Calculations on orthorhombic Sc4SeS3 in No. 65 with r²SCAN yield a density of 4.01 g/cm^3, a decomposition energy (negative if stable) of 32 meV atom⁻¹, a cohesion energy of 5.48 eV per atom and a D(EF) of 0.46 per eV per atom.